DFT results

[r2SCAN, from the optical spectrum] N6NbSc5 (C2/m, no. 12): plasma energy of the free electrons = 4.90 eV
[r2SCAN, from the optical spectrum] Hf5N2 (C2/c, no. 15): plasma energy of the free electrons = 2.25 eV
[r2SCAN, from the optical spectrum] Bi4Ga4In6O21Sc2 (Cm, no. 8), wavelength: 633, thickness: 10: plasma energy of the free electrons = 3.96 eV
[r2SCAN, from the optical spectrum] MoO6Sr2Ti (Fm-3m, no. 225): plasma energy of the free electrons = 2.45 eV
[r2SCAN, from the optical spectrum] FeGeV6 (Pm-3, no. 200): plasma energy of the free electrons = 2.61 eV
[r2SCAN, from the optical spectrum] Hf4N5Zr (I4/m, no. 87): plasma energy of the free electrons = 8.04 eV
[r2SCAN, from the optical spectrum] Mg2ZrSn (Fm-3m): plasma energy of the free electrons = 5.01 eV
[r2SCAN, from the optical spectrum] Ca3Zn (Cmcm): plasma energy of the free electrons = 3.31 eV
[r2SCAN+rVV10, from the optical spectrum] γ-molybdenum monocarbide: plasma energy of the free electrons = 4.19 eV
[r2SCAN, from the optical spectrum] Ge3Li2Na3 (P63/mcm, no. 193): plasma energy of the free electrons = 3.03 eV
[r2SCAN+rVV10, from the optical spectrum] Bi9Te (Pmma): plasma energy of the free electrons = 4.60 eV
[PBEsol, from the optical spectrum] Pd3Pt2 (I4/mmm, no. 139), wavelength: 633, thickness: 10: plasma energy of the free electrons = 6.94 eV
[r2SCAN, from the optical spectrum] VW2MnB4 (Pmm2): plasma energy of the free electrons = 4.32 eV
[r2SCAN+D4, from the optical spectrum] SeTeTi (P3m1, no. 156): plasma energy of the free electrons = 2.10 eV
[r2SCAN, from the optical spectrum] AsCuGeHf (P4/nmm, no. 129): plasma energy of the free electrons = 3.32 eV